Simulation summary

Calculations on La3Cu3Sb4 (I-43d) (+0.75% biaxial strain in the (110) plane) with PET-OMat-S (machine-learned potential) yield an energy relative to the unstrained cell of 1.178 meV/atom and a mean in-plane stress, positive in tension of 1.025 GPa.

With r²SCAN+rVV10, we obtain for triclinic C3H10ClN3S (P-1) an elastic constant (C24) of 1.1 GPa, an elastic constant (C25) of -1.0 GPa, an elastic constant (C26) of -2.1 GPa, an elastic constant (C34) of 0.8 GPa, an elastic constant (C35) of 5.3 GPa and an elastic constant (C36) of -0.2 GPa.

With r²SCAN+rVV10, we obtain for orthorhombic Ba2CuS3 (Immm) a daylight through a 10 nm film of 75 %, a width of hyperbolic range of 1.24 eV and a mean interband ε2 from 800 to 2500 nm of 0.19.

Calculations on monoclinic ordered Cd0.2Hg0.8Se0.4Te0.6 (C2/m) with r2SCAN meta-GGA yield a lattice constant a of 13.98 Å, a lattice constant b of 4.160 Å, a lattice constant c of 10.38 Å, a density of 9.028 g/cm³, a mean distance to the nearest neighbour of 2.896 Å and a β of the conventional cell of 117.5 °.

With HISS, we obtain for LaAuO2 (R-3m) (at 8 GPa) a computed band gap of 3.99 eV.

Calculations on Ag4Au3 (Immm) with r2SCAN meta-GGA yield an electrons per atom (filled shells, Ag 4d) of 9.9, a band centre from the Fermi level (filled shells, Ag 4d) of -4.66 eV, an electrons per atom (filled shells, Au 5d) of 9.8 and a band centre from the Fermi level (filled shells, Au 5d) of -4.33 eV.

With derived from first-order quasi-harmonic phonons in HSE06 (with r²SCAN's k-mesh correction), we obtain for Mg2ZnTe3 (Cc) a mismatch between 17 × 10⁻⁶/K and the mean linear thermal expansion at 300 K by HSE06 of 10.37 10⁻⁶/K.

With r²SCAN+rVV10, we obtain for orthorhombic AgAuF4 (silver tetrafluoroaurate) (Immm) an energy above hull of 131 meV/atom, a cohesive energy of 2.92 eV/atom, a density of 6.79 g/cm³ and a formation energy with spin-orbit coupling of -1.179 eV/atom.

Calculations on TiPd2Au6 (C2/m) with r2SCAN meta-GGA yield a formation energy of -0.26 eV/atom.

With HSE06 hybrid DFT, we obtain for orthorhombic ordered Sr0.5Ca1.5RhAgN (Fmmm) a density of states within about 0.2 eV of the Fermi level of 0.337 states/eV per atom, a shear modulus (Hill average) of 39.90 GPa, a Young's modulus (Hill average) of 101.5 GPa, a Poisson's ratio (Hill average) of 0.272, a longitudinal speed of sound in a polycrystal of 4.851 km/s and a transverse speed of sound in a polycrystal of 2.714 km/s.

Calculations on NiSi2 on Si(001), with segregated Al with r²SCAN with HSE06 band edges (remark: this method failed its lab check) yield an electron barrier of 0.39 eV and a hole barrier of 0.73 eV.

Calculations on TaVTe3 (C2/m) with r²SCAN+rVV10 yield a shear modulus of 19.0 GPa, a Young's modulus of 48.0 GPa, a Poisson ratio of 0.26, a density of 7.92 g/cm³, a hydrostatic bulk modulus of 29.4 GPa and a universal anisotropy index of 9.4.